First-principles data

With rev-vdW-DF2, we obtain for rhombohedral NbBSe in R-3m a unit cell volume (hexagonal axes) of 270.8 Å³ and a number of atoms in the cell of 18.
Calculations on Cd6S2Se3Te in P3m1 with DFT (r2SCAN) yield a unit cell volume (12 atoms) of 343.9 Å³ and a volume per atom of 28.66 Å³.
Calculations on hexagonal ordered Ti0.5Zr0.5N in P-6m2 with DFT (PBEsol) yield a unit cell volume (4 atoms) of 42.21 Å³.
With DFT (r2SCAN), we obtain for tetragonal CaFe12 in I4/mmm a conventional cell volume of 345.3 Å³, a number of formula units Z of 2 and a volume per atom of 13.28 Å³.
With hybrid DFT (HSE06), we obtain for MgHfAu2 in Fm-3m a cell volume V (Z = 4) of 293.5 Å³ and a volume per atom of 18.34 Å³.
With DFT (r2SCAN), we obtain for Co6B in P4/mbm a volume of the conventional unit cell (56 atoms) of 555.5 Å³.
With DFT (PBEsol), we obtain for trigonal InYAl4N6 in P3m1 a conventional cell volume (12 atoms) of 148.6 Å³.
Calculations on triclinic ordered K0.5Li0.5NpBr4 in P-1 with r2SCAN+rVV10 yield a conventional cell volume of 407.2 Å³ and a number of atoms in the cell of 12.
Calculations on InAl2N3 in P3m1 with DFT (r2SCAN) yield a unit cell volume (6 atoms) of 72.35 Å³.
Calculations on orthorhombic Sr2SbNO3 in Cmcm with hybrid DFT (HSE06) yield a volume of the conventional unit cell (Z = 4) of 409.5 Å³.
Calculations on monoclinic LaTm3S6 in P21/m with DFT (r2SCAN) yield a unit cell volume (20 atoms) of 464.0 Å³.
With PET-OMat-S (machine-learned potential), we obtain for rhombohedral B2NAs in R3m a volume of the conventional unit cell (hexagonal axes) of 119.2 Å³, a number of atoms in the cell of 12 and a volume per atom of 9.931 Å³.
Calculations on Fe32AsSe8S23 in Cm with DFT (r2SCAN) yield a unit cell volume (Z = 2) of 2584 Å³ and a volume per atom of 20.19 Å³.
With DFT (PBEsol), we obtain for orthorhombic SnW3O8 in Immm a conventional cell volume of 275.2 Å³ and a number of formula units Z of 2.
Calculations on MgZnPt2O6 in R3 with DFT (PBEsol) yield a volume of the unit cell (hexagonal axes) of 315.1 Å³ and a number of formula units Z of 3.
With DFT (r2SCAN), we obtain for orthorhombic RbAs in P212121 a unit cell volume of 559.4 Å³, a number of formula units Z of 8 and a volume per atom of 34.96 Å³.
With DFT (r2SCAN), we obtain for La3As2Se in Immm a unit-cell volume of 351.8 Å³, a number of atoms in the cell of 12 and a volume per atom of 29.32 Å³.
With PET-OMat-S (machine-learned potential), we obtain for trigonal CaCdZnS3 in P3m1 a cell volume V of 154.3 Å³ and a number of formula units Z of 1.
Calculations on trigonal Hg2Zn4S3Se3 in P3m1 with hybrid DFT (HSE06) yield a unit-cell volume (Z = 1) of 282.1 Å³.
Calculations on rhombohedral KMn2Cd2P3 in R-3m with r2SCAN+rVV10 yield a unit cell volume (hexagonal axes) of 527.3 Å³, a number of atoms in the cell of 24 and a volume per atom of 21.97 Å³.
With DFT (r2SCAN), we obtain for monoclinic Sc2Pd2Zn in C2/m a unit-cell volume of 179.7 Å³, a number of atoms in the cell of 10 and a volume per atom of 17.97 Å³.
With DFT (r2SCAN), we obtain for beta-NiZn in Pm-3m a cell volume V of 23.12 Å³ and a number of atoms in the cell of 2.
Calculations on monoclinic Au3Ag7 in C2/m with PET-OMAD-S (machine-learned potential) yield a unit-cell volume (Z = 2) of 333.6 Å³.
With DFT (PBEsol), we obtain for rhombohedral Ba2SrLu4O9 in R32 a conventional cell volume (hexagonal axes, Z = 3) of 754.7 Å³.
Calculations on cubic AlS in Fm-3m with PET-OMat-S (machine-learned potential) yield a volume of the conventional unit cell of 141.3 Å³ and a number of atoms in the cell of 8.
With PET-OMat-S (machine-learned potential), we obtain for rhombohedral BaIr in R-3m a unit cell volume (hexagonal axes, 12 atoms) of 447.3 Å³ and a volume per atom of 37.28 Å³.
With DFT (r2SCAN), we obtain for La2TiPt3Ge4 in P-4m2 a unit cell volume of 197.1 Å³ and a number of atoms in the cell of 10.
With PET-OMat-S (machine-learned potential), we obtain for monoclinic ScNi6C2TeS in Pm a unit cell volume (Z = 1) of 153.9 Å³.
Calculations on rhombohedral InNiO3 in R3c with DFT (PBEsol) yield a cell volume V (hexagonal axes) of 310.9 Å³ and a number of atoms in the cell of 30.
Calculations on Au4AgGa in Cmmm with r2SCAN+rVV10 yield a unit cell volume (Z = 2) of 203.4 Å³.
Calculations on cubic Nb2MoAl in Fm-3m with MS1 yield a unit-cell volume (Z = 4) of 267.2 Å³.
With PET-OMat-S (machine-learned potential), we obtain for In4BN2Sb3 in R3m a unit cell volume (hexagonal axes, 30 atoms) of 682.2 Å³.